Computed values

## cubic TcPt3 in Pm-3m
r²SCAN results
calculated density: 18.49 g/cm3
energy of cohesion: 5.87 eV per atom
N(E_F): 0.87 per eV per atom

## trigonal YScAlN3 in P3m1
PBEsol results
formation enthalpy: -1.63 eV per atom